Au$_{2}$Y [I4/mmm] was studied in PET-OMAD-S (machine-learned potential), where its conventional cell volume (Z = 2) equals 120.8 Å³.
zinc-blende AlAs [F$\bar{4}$3m] was studied in MACE-MPA-0 (machine-learned potential), where its unit-cell volume (8 atoms) equals 187.0 Å³.
Within r²SCAN, AsHfMn [Pnma] is found to have a unit cell volume of 191.2 Å³ and a number of formula units Z of 4.
N$_{16}$RuY$_{7}$Zr$_{8}$ [P$\bar{1}$] was studied in r²SCAN, where its volume of the unit cell equals 412.8 Å³, its number of formula units Z equals 1 and its volume per atom equals 12.90 Å³.
Within r2SCAN+U, BaYCuFeO5 [P4mm] is found to have a volume of the unit cell of 115.8 Å³ and a number of formula units Z of 1.
HfTe$_{2}$ [P$\bar{3}$m1] was studied in PBE+D3(BJ) (remark: doubtful), where its unit cell volume (3 atoms) equals 85.65 Å³.
Within r²SCAN, C$_{4}$RuScY$_{2}$ [Immm] is found to have a unit-cell volume (16 atoms) of 210.6 Å³.
Within r2SCAN+rVV10, GeScTe$_{3}$ [P$\bar{3}$1m] is found to have a unit cell volume (Z = 2) of 311.3 Å³.
Within r2SCAN+rVV10, CaOPb$_{3}$Se$_{3}$ [P4/mmm] is found to have a unit cell volume of 208.2 Å³, a number of atoms in the cell of 8 and a volume per atom of 26.02 Å³.
Within SevenNet-0 (machine-learned potential), Co$_{2}$NbRu$_{4}$Ti [Pmm2] is found to have a unit-cell volume of 110.4 Å³ and a number of atoms in the cell of 8.
Within PBEsol, NiTi$_{2}$V$_{3}$ [R$\bar{3}$m] is found to have a unit cell volume (hexagonal axes, Z = 3) of 247.9 Å³ and a volume per atom of 13.77 Å³.
KAuS5 [Ibam] was studied in PET-OMat-S (machine-learned potential), where its unit cell volume equals 1568 Å³ and its number of atoms in the cell equals 56.
Within r2SCAN+U, BaF$_{4}$Mn [Cmc2$_{1}$] is found to have a unit cell volume of 382.6 Å³, a number of atoms in the cell of 24 and a volume per atom of 15.94 Å³.
Within r2SCAN+rVV10, PbPoS$_{3}$ [Pnma] is found to have a cell volume (Z = 4) of 517.6 Å³.
Within r2SCAN+rVV10, BrOsTh [P$\bar{3}$m1] is found to have a unit cell volume (6 atoms) of 169.5 Å³ and a volume per atom of 28.25 Å³.
Within r2SCAN+rVV10, P$_{5}$Pd$_{3}$Ru [P6$_{3}$/mmc] is found to have a conventional cell volume (Z = 2) of 295.0 Å³.
Nb$_{5}$S$_{4}$Si$_{2}$ [I4/mcm] was studied in r²SCAN, where its unit cell volume equals 873.4 Å³, its number of atoms in the cell equals 44 and its volume per atom equals 19.85 Å³.
Within PET-OMat-S (machine-learned potential), As$_{2}$CoLa [P4/nmm] is found to have a unit-cell volume (8 atoms) of 163.4 Å³.
CaO$_{6}$Sn$_{2}$Sr [P4/mmm] was studied in PBE, where its unit cell volume equals 136.7 Å³ and its number of formula units Z equals 1.
Within PET-MAD-S 1.6 (machine-learned potential), Ge$_{2}$IrSiSr [Fmm2] is found to have a volume of the unit cell (20 atoms) of 390.8 Å³.
Within HSE06, Sc2PdGa2 [P4/mbm] is found to have a volume of the unit cell of 182.2 Å³, a number of formula units Z of 2 and a volume per atom of 18.22 Å³.
Cs$_{2}$F$_{6}$Hf [C2/c] was studied in r²SCAN, where its unit cell volume equals 636.8 Å³, its number of atoms in the cell equals 36 and its volume per atom equals 17.69 Å³.
AlBO$_{3}$ [C2/c] was studied in HSE06, where its unit cell volume equals 298.0 Å³ and its number of formula units Z equals 8.
HgGeSe [Pmmn] was studied in optPBE-vdW (remark: doubtful: it relaxed to a cell whose proportions differ from the given one's by over 8%), where its unit cell volume (6 atoms) equals 176.6 Å³ and its volume per atom equals 29.43 Å³.
Within HSE06+D3, BLi$_{2}$Pd$_{3}$ [P4$_{3}$32] is found to have a volume of the unit cell (24 atoms) of 294.2 Å³.
Zr5TaGe4 [P4/m] was studied in PBEsol, where its unit-cell volume (10 atoms) equals 184.3 Å³.
La3YO6 [Ibca] was studied in PBE0, where its unit cell volume equals 1390 Å³ and its number of atoms in the cell equals 80.
CuFeInO$_{4}$ [P2/m] was studied in HSE06+D3, where its unit-cell volume equals 159.9 Å³ and its number of atoms in the cell equals 14.
rock-salt ScSe [Fm-3m] was studied in MS1, where its unit cell volume equals 164.7 Å³ and its number of formula units Z equals 4.
AgAsSr [P6$_{3}$/mmc] was studied in r²SCAN, where its unit cell volume equals 149.4 Å³, its number of formula units Z equals 2 and its volume per atom equals 24.90 Å³.
C$_{13}$H$_{12}$ClNO$_{2}$ [P$\bar{1}$] was studied in r2SCAN+rVV10, where its unit cell volume (Z = 2) equals 548.1 Å³ and its volume per atom equals 9.450 Å³.
Au$_{2}$HgHoPt$_{4}$ [I4/mmm] was studied in vdW-DF3-opt2, where its volume of the conventional unit cell (Z = 2) equals 276.5 Å³.